First-principles data

Task: estimate the r2SCAN meta-GGA result for B33 NiHf (Cmcm, No. 63).
Answer: formation energy with respect to competing phases -76 meV per atom and N(E_F) 0.56 per eV per atom